compound; space group; case; functional; change of net moment [μB]
calciotantite (CaTa4O11); -; V_{Ca}⁰ center, μ_Ca at the Ca-rich limit; DFT-r2SCAN; 0.0
Zn4OS3; P-43m, No. 215; V_{Zn}⁰ center, μ_Zn at the Zn-rich limit; DFT-r2SCAN; 0.0
In2Ti2O7; C2/m; neutral Ti vacancy, Ti-rich; DFT-r2SCAN; 0.0
AlMoO(PO4)2; P4/ncc, No. 130; V_{O}⁰ center, 4c site (0.25, 0.25, 0.48), under O-rich conditions; r²SCAN+U; 2
FeNbO4; C2/m; neutral O vacancy, site 4i at 0.26 0 0.65, O-rich; r²SCAN+U; 0.0
magnesium sulphate; Cmcm, No. 63; V_{S}⁰ center, μ_S at the S-rich limit; DFT-r2SCAN; 0.0